Compound & Space group & Case & Theory & Remark & Result \\
\hline
YSc5N6 & C2/m & Cr_Sc, site 4h at 0 0.17 0.5, in the growth that favours it most & r2SCAN with HSE06 band edges & - & formation energy with Fermi level at valence band top (charge +1) 0.21 eV; formation energy with Fermi level at valence band top (charge 0) 0.35 eV \\
chalcopyrite magnesium silicon phosphide & - & V_Mg, in the growth that favours it most & r2SCAN with HSE06 band edges & - & formation energy with Fermi level at valence band top (charge +4) 1.37 eV; formation energy with Fermi level at valence band top (charge +3) 1.65 eV; formation energy with Fermi level at valence band top (charge +2) 1.99 eV; formation energy with Fermi level at valence band top (charge -1) 3.35 eV; formation energy with Fermi level at valence band top (charge -2) 4.49 eV \\
BaSb2Se4 & P2_1/c & Sb_Ba, site 4e at 0.34 0.7 0.9, in the growth that favours it most & r2SCAN+rVV10 with HSE06 band edges & further charges may be stable & formation energy with Fermi level at valence band top (charge +1) -0.23 eV \\
Y4Zr3O12 & P-1 & Y_i, in the growth that favours it most & r2SCAN with HSE06 band edges & further charges may be stable & formation energy with Fermi level at valence band top (charge +3) -7.95 eV; formation energy with Fermi level at valence band top (charge +2) -3.74 eV \\
ε-silver vanadium oxide & - & native vanadium interstitial, in equilibrium with the phases into which the crystal would decompose & r2SCAN with HSE06 band edges & further charges may be stable & formation energy with Fermi level at valence band top (charge +4) -4.00 eV \\
Mg2Zn3SeS4 & I-4m2 & Li on Zn's site, site 4e at 0 0 0.41, in the growth that favours it most & r2SCAN with HSE06 band edges & - & formation energy with Fermi level at valence band top (charge +1) 1.21 eV; formation energy with Fermi level at valence band top (charge 0) 1.26 eV; formation energy with Fermi level at valence band top (charge -1) 1.85 eV \\
cubic zinc indium sulfide & Fd-3m & V_In, in the growth that favours it most & r2SCAN with HSE06 band edges & further charges may be stable & formation energy with Fermi level at valence band top (charge +3) 0.29 eV; formation energy with Fermi level at valence band top (charge +2) 0.78 eV; formation energy with Fermi level at valence band top (charge +1) 1.45 eV; formation energy with Fermi level at valence band top (charge -1) 4.00 eV; formation energy with Fermi level at valence band top (charge -3) 7.08 eV \\
tetragonal LaOF & P4/nmm & interstitial H, in the growth that favours it most & r2SCAN with HSE06 band edges & - & formation energy with Fermi level at valence band top (charge +1) -1.42 eV; formation energy with Fermi level at valence band top (charge 0) 2.95 eV; formation energy with Fermi level at valence band top (charge -1) 5.44 eV \\
copper aluminum ditelluride & I-42d & V_Te, in the growth that favours it most & r2SCAN+rVV10 with HSE06 band edges & further charges may be stable & formation energy with Fermi level at valence band top (charge +2) 2.51 eV; formation energy with Fermi level at valence band top (charge +1) 3.15 eV; formation energy with Fermi level at valence band top (charge 0) 2.67 eV; formation energy with Fermi level at valence band top (charge -1) 3.73 eV; formation energy with Fermi level at valence band top (charge -2) 5.02 eV; formation energy with Fermi level at valence band top (charge -3) 7.45 eV \\
chalcopyrite lithium aluminum telluride & - & Al_Te, in the growth that favours it most & r2SCAN+rVV10 with HSE06 band edges & further charges may be stable & formation energy with Fermi level at valence band top (charge -3) 11.66 eV \\
Pb4O(BO3)(PO4) & P2_1/c & V_P, in the growth that favours it most & r2SCAN with HSE06 band edges & - & formation energy with Fermi level at valence band top (charge -5) 13.44 eV \\
YAG (Y3Al5O12) & Ia-3d & La on Al's site, site 16a at 0 0 0, in the growth that favours it most & r2SCAN with HSE06 band edges & further charges may be stable & formation energy with Fermi level at valence band top (charge +1) 2.12 eV; formation energy with Fermi level at valence band top (charge 0) 3.08 eV \\
V2O3(SeO3)2 & P21/c & interstitial Li, in the growth that favours it most & r2SCAN+rVV10 with HSE06 band edges & further charges may be stable & formation energy with Fermi level at valence band top (charge +1) -2.31 eV; formation energy with Fermi level at valence band top (charge 0) 0.20 eV \\
ordered Hg0.5Cd0.5Te & Pmn2_1 & Hg_Cd, in the growth that favours it most & r2SCAN+rVV10 with HSE06 band edges & - & formation energy with Fermi level at valence band top (charge +2) 0.82 eV; formation energy with Fermi level at valence band top (charge 0) 0.01 eV \\
AgAlTeSe & I2_12_12_1 & N_Te, in the growth that favours it most & r2SCAN+rVV10 with HSE06 band edges & - & formation energy with Fermi level at valence band top (charge 0) 3.56 eV; formation energy with Fermi level at valence band top (charge -1) 3.65 eV \\
bismuth oxide & P2_1/c & H_i, in the growth that favours it most & r2SCAN with HSE06 band edges & - & formation energy with Fermi level at valence band top (charge +1) -1.25 eV; formation energy with Fermi level at valence band top (charge -1) 3.67 eV \\
CaGa2As2 & P6_3/mmc & N_As, in the growth that favours it most & r2SCAN with HSE06 band edges & further charges may be stable & formation energy with Fermi level at valence band top (charge 0) 1.60 eV; formation energy with Fermi level at valence band top (charge -2) 2.32 eV \\
alpha-cuprous aluminum tetrachloride & - & O_Cl, in the growth that favours it most & r2SCAN with HSE06 band edges & - & formation energy with Fermi level at valence band top (charge +1) 1.78 eV; formation energy with Fermi level at valence band top (charge 0) 2.20 eV; formation energy with Fermi level at valence band top (charge -1) 4.03 eV \\
ordered Ba0.5Ca0.5O & Pnma & O_i, in the growth that favours it most & r2SCAN with HSE06 band edges & further charges may be stable & formation energy with Fermi level at valence band top (charge 0) 1.23 eV; formation energy with Fermi level at valence band top (charge -1) 3.29 eV; formation energy with Fermi level at valence band top (charge -2) 5.23 eV \\
Cu2MgSnTe4 & I-42m & Li_Mg, in the growth that favours it most & r2SCAN+rVV10 with HSE06 band edges & - & formation energy with Fermi level at valence band top (charge 0) 0.43 eV; formation energy with Fermi level at valence band top (charge -1) 0.49 eV \\
ordered Sr0.5Ca0.5F2 & R-3m & Y_Ca, in the growth that favours it most & r2SCAN with HSE06 band edges & further charges may be stable & formation energy with Fermi level at valence band top (charge +1) -7.33 eV \\
Cu2HgSiTeS3 & Cm & V_Si, in the growth that favours it most & r2SCAN with HSE06 band edges & - & formation energy with Fermi level at valence band top (charge +2) 1.97 eV; formation energy with Fermi level at valence band top (charge -4) 6.97 eV \\
HgCdO2 & C2/m & Li on Hg's site, in equilibrium with the phases into which the crystal would decompose & r2SCAN with HSE06 band edges & The perfect crystal gains by a distortion that a defect or a carrier set off in another calculation, so it is probably unstable at 0 K, and these numbers are for the undistorted form & formation energy with Fermi level at valence band top (charge +2) 0.79 eV; formation energy with Fermi level at valence band top (charge -1) 2.99 eV \\
ordered CdTe0.2S0.8 & I-4m2 & S_Cd, site 4e at 0 0 0.19, in the growth that favours it most & r2SCAN+rVV10 with HSE06 band edges & - & formation energy with Fermi level at valence band top (charge +2) 2.31 eV; formation energy with Fermi level at valence band top (charge +1) 2.06 eV; formation energy with Fermi level at valence band top (charge 0) 2.10 eV; formation energy with Fermi level at valence band top (charge -1) 3.48 eV; formation energy with Fermi level at valence band top (charge -2) 4.61 eV \\
Ba2ZnSi2O7 & C2/c & K on Ba's site, in the growth that favours it most & r2SCAN with HSE06 band edges & further charges may be stable & formation energy with Fermi level at valence band top (charge 0) 1.60 eV; formation energy with Fermi level at valence band top (charge -1) 2.85 eV \\
BaHI3O9 & P2_1/c & V_H, in equilibrium with the phases into which the crystal would decompose & r2SCAN with HSE06 band edges & - & formation energy with Fermi level at valence band top (charge 0) 0.78 eV; formation energy with Fermi level at valence band top (charge -1) 2.20 eV \\
Pb2Ti3O8 & C2/m & Ti vacancy, site 4h at 0 0.26 0.5, in the growth that favours it most & r2SCAN+rVV10 with HSE06 band edges & further charges may be stable & formation energy with Fermi level at valence band top (charge +2) 3.69 eV; formation energy with Fermi level at valence band top (charge +1) 4.06 eV; formation energy with Fermi level at valence band top (charge 0) 4.26 eV; formation energy with Fermi level at valence band top (charge -1) 4.37 eV; formation energy with Fermi level at valence band top (charge -2) 4.59 eV; formation energy with Fermi level at valence band top (charge -3) 5.30 eV \\
ordered Ga0.2Al0.8P & Imm2 & P_i, in the growth that favours it most & r2SCAN with HSE06 band edges & - & formation energy with Fermi level at valence band top (charge +3) 2.39 eV; formation energy with Fermi level at valence band top (charge +2) 2.43 eV; formation energy with Fermi level at valence band top (charge +1) 2.38 eV; formation energy with Fermi level at valence band top (charge 0) 3.65 eV; formation energy with Fermi level at valence band top (charge -1) 4.98 eV \\
calcite-type zinc carbonate & - & V_O, in the growth that favours it most & r2SCAN with HSE06 band edges & - & formation energy with Fermi level at valence band top (charge +2) -2.12 eV; formation energy with Fermi level at valence band top (charge +1) 0.14 eV; formation energy with Fermi level at valence band top (charge 0) 2.60 eV; formation energy with Fermi level at valence band top (charge -1) 7.45 eV; formation energy with Fermi level at valence band top (charge -2) 12.89 eV \\
orthorhombic zirconium(IV) nitride & - & C_N, site 4c at 0.36 0.25 0.48, in equilibrium with the phases into which the crystal would decompose & r2SCAN with HSE06 band edges & - & formation energy with Fermi level at valence band top (charge +3) 1.27 eV; formation energy with Fermi level at valence band top (charge +2) 2.02 eV; formation energy with Fermi level at valence band top (charge +1) 2.90 eV; formation energy with Fermi level at valence band top (charge 0) 3.22 eV; formation energy with Fermi level at valence band top (charge -1) 3.24 eV \\
ScInSe2 & R3m & interstitial H, in the growth that favours it most & r2SCAN+rVV10 with HSE06 band edges & - & formation energy with Fermi level at valence band top (charge 0) 0.98 eV; formation energy with Fermi level at valence band top (charge -1) 0.98 eV \\
aluminum vanadate & I-4 & Si_Al, in the growth that favours it most & r2SCAN with HSE06 band edges & further charges may be stable & formation energy with Fermi level at valence band top (charge +1) -2.24 eV; formation energy with Fermi level at valence band top (charge 0) 1.47 eV \\